compound, symmetry, method, remark, result
TlAlS2, C2/c, HSE06, -, volume of the unit cell 448.2 Å³; number of formula units Z 4
Rb2PdAgF6, Fm-3m, r²SCAN, -, volume of the unit cell 652.0 Å³; number of atoms in the cell 40
BaRhAl11, C2/m, r²SCAN, -, volume of the unit cell 464.9 Å³; number of atoms in the cell 26
RbZnAs, P-6m2, vdW-DF3-opt2, -, volume of the unit cell 83.57 Å³; number of formula units Z 1; volume per atom 27.86 Å³
BaPdAlSi2, I-4m2, PBEsol, -, volume of the unit cell 195.1 Å³; number of formula units Z 2
PbGeSe2, R-3m, PET-OMAD-S (machine-learned potential), -, "volume of the unit cell (hexagonal axes, Z = 6) 594.3 Å³; volume per atom 24.76 Å³"
Ba2Al2GeSi, Imm2, r2SCAN+rVV10, -, volume of the unit cell 329.9 Å³; number of formula units Z 2
Au2Ag3, C2/m, PBEsol, -, volume of the unit cell (10 atoms) 167.2 Å³
Sm2FeGe3, P6/mmm, PBE, -, volume of the unit cell 251.4 Å³; number of formula units Z 2
Na2ZnSiS4, C2, r²SCAN, -, volume of the unit cell 345.6 Å³; number of formula units Z 2
NiAs-type MoN, P63/mmc, PBE, -, volume of the unit cell (4 atoms) 40.16 Å³; volume per atom 10.04 Å³
Ti2Te, Cmcm, r²SCAN, -, volume of the unit cell (12 atoms) 218.8 Å³; volume per atom 18.23 Å³
C10H12As2O4, P-1, r2SCAN+D3(BJ)-ATM, -, volume of the unit cell (Z = 1) 303.6 Å³
Co3Ni, Pm-3m, PBE, -, volume of the unit cell 43.60 Å³; number of formula units Z 1; volume per atom 10.90 Å³
SrIn2O4, Fd-3m, r²SCAN, -, volume of the unit cell (56 atoms) 849.5 Å³; volume per atom 15.17 Å³
HfZrN2, P4/mmm, PBE, -, volume of the unit cell 47.57 Å³; number of formula units Z 1
Mg2Sn3O8, C2/m, r²SCAN, -, volume of the unit cell 323.3 Å³; number of atoms in the cell 26
COTe, R3m, optB88-vdW, -, volume of the unit cell (hexagonal axes) 241.1 Å³; number of formula units Z 3
eta-AuSn4, Ccce, SCAN, -, volume of the unit cell 501.4 Å³; number of atoms in the cell 20
BaMgSe2, Cmcm, r²SCAN, -, volume of the unit cell 476.5 Å³; number of atoms in the cell 16; volume per atom 29.78 Å³
ZnScInSSe3, P1, LDA, -, volume of the unit cell (7 atoms) 174.9 Å³
ordered PbS0.75Se0.25, Pmmn, r²SCAN, -, volume of the unit cell (16 atoms) 437.8 Å³
Ba6NiAu2, Pnnm, r²SCAN, -, volume of the unit cell (18 atoms) 846.2 Å³
Sn2PtS6, C2/m, HSE06+D3, -, volume of the unit cell 395.1 Å³; number of atoms in the cell 18; volume per atom 21.95 Å³
PbB2SeS3, C2, r²SCAN, -, volume of the unit cell 281.7 Å³; number of formula units Z 2
SrMg2F6, P-31m, LDA, -, volume of the unit cell 116.4 Å³; number of formula units Z 1; volume per atom 12.94 Å³
Pb2HfZrO6, Fm-3m, LDA, -, volume of the unit cell 552.0 Å³; number of formula units Z 4; volume per atom 13.80 Å³
KBiIn2I5Cl, P1, LDA, doubtful: it relaxed to a cell whose proportions differ from the given one's by over 8%, volume of the unit cell 399.9 Å³; number of formula units Z 1
MoSiO5, Cc, r²SCAN, -, volume of the unit cell (Z = 4) 358.4 Å³
PbZn4Se5, I-4m2, PET-MAD-S 1.6 (machine-learned potential), -, volume of the unit cell (Z = 2) 510.2 Å³
Pd3Ag6Sn2Bi, P3m1, r2SCAN+rVV10, -, volume of the unit cell 218.4 Å³; number of formula units Z 1
Y2TaPO8, Cm, PBE, -, volume of the unit cell (24 atoms) 284.2 Å³